| formula | space group | functional | remark | result |
|---|---|---|---|---|
| monoclinic TaOSe | P21/c, No. 14 | r2SCAN+rVV10 | - | volume of the conventional unit cell 217.8 Å³; number of atoms in the cell 12 |
| monoclinic MgNa2SnSSe3 | Cm, No. 8 | GGA-PBEsol | - | volume of the conventional unit cell 457.6 Å³; number of formula units Z 2 |
| rhombohedral zirconium nitride fluoride | R-3m, No. 166 | r2SCAN+D4 | - | volume of the conventional unit cell (hexagonal axes, Z = 6) 210.8 Å³ |
| tetragonal Mn7CuO8 | P4/mmm, No. 123 | HSE | not the ground state | volume of the conventional unit cell (16 atoms) 173.3 Å³ |